Calculated properties

## V(110) deposited on MgTiO3(10−14) (ilmenite structure)
r²SCAN+rVV10 results
remark: this method failed a lab check: a work of adhesion's change between two substrates
work of separation: 2.45 J/m2
interfacial work of adhesion (bounded above by 2γ of the metal): 2.45 J/m2
Young–Dupré contact angle: 99.4 deg

## Pnma GdGaO3(100) on a Pnma GeSe(001) substrate, coincidence cell 2
r²SCAN+rVV10 results
work of separation: 0.751 J/m2
d_min (film–substrate): 1.86 Å
potential step due to the interface dipole: -0.387 eV

## NiAl(110) on TaN-ended Ta2N(10−11) (ε-Fe2N structure)
r²SCAN+rVV10 results
work of separation: 2.63 J/m2
interfacial work of adhesion (bounded above by 2γ of the metal): 2.63 J/m2
Young–Dupré contact angle: 71.5 deg
interfacial distance: 2.01 Å

## Pm-3m ScPt3(111) on a P42/mnm MnF2(101) substrate
r²SCAN+rVV10 results
remark: this method failed a lab check: work of separation
work of separation: 1.46 J/m2

## F-43m CdTe(100) on Fm-3m MgO(100)
r²SCAN+rVV10 results
work of separation: 0.42 J/m2
d_min (film–substrate): 2.38 Å
potential step due to the interface dipole: 1.47 eV

## Im-3m Mo(100) on a C2/m Al2O3(100) substrate
r²SCAN+rVV10 results
remark: this method failed a lab check: work of separation
work of separation: 1.23 J/m2

## Ru(0001) deposited on CaTiO3(100) (orthorhombic perovskite structure)
r²SCAN+rVV10 results
remark: this method failed a lab check: a work of adhesion's change between two substrates
work of separation: 1.35 J/m2
interfacial work of adhesion (bounded above by 2γ of the metal): 1.35 J/m2
Young–Dupré contact angle: 126 deg

## Fm-3m TaN(100) on an I-4 BPO4(100) substrate
r²SCAN+rVV10 results
remark: this method failed a lab check: work of separation
work of separation: 0.88 J/m2

## Immm Na2PtO2(011) on an I-42d AgAlS2(101) substrate
r²SCAN+rVV10 results
work of separation: 0.755 J/m2
d_min (film–substrate): 2.25 Å
potential step due to the interface dipole: -2.02 eV

## P63/mmc AgAlO2(10-10) on an I-42d AgAlTe2(110) substrate
r²SCAN+rVV10 results
work of separation: 0.769 J/m2
d_min (film–substrate): 1.76 Å
potential step due to the interface dipole: -0.667 eV

## Pnma FeB(001) on a Pm-3m TbMg(110) substrate
r²SCAN+rVV10 results
work of separation: 3.49 J/m2
d_min (film–substrate): 2.48 Å
contact potential difference Φ(FeB) − Φ(TbMg): 1.02 eV

## Im-3m Ta(110) on an I4/mmm La2BiO2(103) substrate
r²SCAN+rVV10 results
work of separation: 2.14 J/m2
d_min (film–substrate): 2.00 Å
contact potential difference Φ(Ta) − Φ(La2BiO2): 1.48 eV

## Fm-3m Pt(111) on a P6/mmm NdGa2(0001) substrate
r²SCAN+rVV10 results
work of separation: 4.25 J/m2
d_min (film–substrate): 2.73 Å
contact potential difference Φ(Pt) − Φ(NdGa2): 2.29 eV

## P-3m1 ZrS2(0001) on a P63/mmc Al5C3N(0001) substrate
r²SCAN+rVV10 results
work of separation: 0.406 J/m2
d_min (film–substrate): 2.78 Å
potential step due to the interface dipole: 0.951 eV

## P63/mmc Zr2N2S(0001) on Imma Zn2SnO4(101) [spinel (111)]
r²SCAN+rVV10 results
work of separation: 1.50 J/m2
d_min (film–substrate): 1.87 Å
potential step due to the interface dipole: 1.57 eV

## P4/mmm MnIr(110) on a Pnma CuSbS2(001) substrate
r²SCAN+rVV10 results
remark: this method failed a lab check: work of separation
work of separation: 2.59 J/m2

## P21/c SrNb2O6(010) on a F-43m GaP(110) substrate
r²SCAN+rVV10 results
work of separation: 0.581 J/m2
d_min (film–substrate): 1.99 Å
potential step due to the interface dipole: -1.15 eV

## Pnma Sr2Ge(001) on a P2/c GdTaO4(001) substrate
r²SCAN+rVV10 results
work of separation: 0.90 J/m2
d_min (film–substrate): 2.39 Å
potential step due to the interface dipole: -0.70 eV

## Fm-3m CoSi2(110) on a P-4m2 HgCdTe2(112) [zincblende (110)] substrate
r²SCAN+rVV10 results
remark: this method failed a lab check: work of separation
work of separation: 1.18 J/m2

## Zr(0001) deposited on Sr-ended SrZrO3(010) (orthorhombic perovskite structure)
r²SCAN+rVV10 results
remark: this method failed a lab check: a work of adhesion's change between two substrates
work of separation: 1.57 J/m2
interfacial work of adhesion (bounded above by 2γ of the metal): 1.57 J/m2
Young–Dupré contact angle: 101 deg

## Fm-3m CaS(100) on a Fd-3m Si(100) substrate
r²SCAN+rVV10 results
work of separation: 1.11 J/m2
d_min (film–substrate): 2.34 Å
potential step due to the interface dipole: -2.22 eV

## I4/mmm Bi2O2Te(112) on I41/a BaMoO4(101)
r²SCAN+rVV10 results
work of separation: 0.62 J/m2
d_min (film–substrate): 2.44 Å

## Pmc21 AlInN2(010) [wurtzite (10-10)] on a C2/c Ta2O5(100) substrate
r²SCAN+rVV10 results
work of separation: 1.35 J/m2
d_min (film–substrate): 2.11 Å
potential step due to the interface dipole: -1.16 eV

## P63/mmc Tm(10-11) on R-3m BaGeF6(11-20)
r²SCAN+rVV10 results
remark: this method failed a lab check: work of separation
work of separation: 4.00 J/m2

## P63/mcm Sc5Ge3(10-10) on a Pa-3 CuS2(110) substrate
r²SCAN+rVV10 results
work of separation: 4.26 J/m2
d_min (film–substrate): 2.42 Å
contact potential difference Φ(Sc5Ge3) − Φ(CuS2): -2.24 eV

## Fd-3m ZnGa2O4(110) on a Pn-3m Cu2O(110) substrate
r²SCAN+rVV10 results
work of separation: 1.15 J/m2
d_min (film–substrate): 1.88 Å
potential step due to the interface dipole: 0.0133 eV

## Pd(111) on HfGeO4(112) (scheelite structure)
r²SCAN+rVV10 results
remark: this method failed a lab check: a work of adhesion's change between two substrates
work of separation: 1.56 J/m2
interfacial work of adhesion (bounded above by 2γ of the metal): 1.56 J/m2
Young–Dupré contact angle: 100 deg

## P63/mmc Ti3Al(10-10) on a Pm-3m HoRh(100) substrate, coincidence cell 4
r²SCAN+rVV10 results
work of separation: 4.72 J/m2
d_min (film–substrate): 2.35 Å
contact potential difference Φ(Ti3Al) − Φ(HoRh): -0.573 eV

## Fm-3m YH2(111) on P63/mmc MoSe2(0001), fit 2
r²SCAN+rVV10 results
remark: this method failed a lab check: work of separation
work of separation: 0.679 J/m2

## P63/mmc Tb(10-10) on a P-4m2 InGaP2(001) [zincblende (100)] substrate
r²SCAN+rVV10 results
remark: this method failed a lab check: work of separation
work of separation: 2.66 J/m2

## Cmcm ZrSi2(010) on a C2/m As2Te3(201) substrate
r²SCAN+rVV10 results
remark: this method failed a lab check: work of separation
work of separation: 2.36 J/m2

## Pm-3m NiAl(110) on Pm-3m ScAl3(110)
r²SCAN+rVV10 results
work of separation: 3.18 J/m2
d_min (film–substrate): 2.40 Å
contact potential difference Φ(NiAl) − Φ(ScAl3): 0.807 eV